Computed values

trigonal CV2 [No. 164], dilute-limit Zn incorporation; r2SCAN (remark: it replaces V; with a chemical potential of -0.28 eV for the replaced atom); solution energy E_sol (elemental solute reference): 2.22 eV
cubic TaW [No. 221], dilute-limit Cu incorporation; r2SCAN (remark: it replaces W; with a chemical potential of -0.18 eV for the replaced atom); solution energy E_sol (elemental solute reference): 0.65 eV
black P [No. 64], dilute substitutional boron impurity; r2SCAN+rVV10; solution energy E_sol (elemental solute reference): 0.80 eV; solution energy E_sol at solute saturation: 1.79 eV; relaxation volume ΔV_rel: -1.1 Å³ per solute atom
tetragonal In5Ti2 [No. 127], dilute-limit Sb incorporation; r2SCAN (remark: it replaces In; with a chemical potential of -0.24 eV for the replaced atom); solution energy E_sol (elemental solute reference): -0.22 eV
chalcopyrite CdSnAs2 [I-42d], dilute Si solute; r2SCAN+rVV10 (remark: it replaces Sn; with a chemical potential of -0.33 eV for the replaced atom); solution energy E_sol (elemental solute reference): -0.22 eV
cubic AuSc [No. 221], dilute-limit Fe incorporation; r2SCAN (remark: it replaces Au; with a chemical potential of -1.28 eV for the replaced atom); solution energy E_sol (elemental solute reference): 0.54 eV
NiAs-type ScTe, dilute-limit Cr incorporation; r2SCAN+rVV10 (remark: it replaces Sc; with a chemical potential of -0.45 eV for the replaced atom); solution energy E_sol (elemental solute reference): 1.36 eV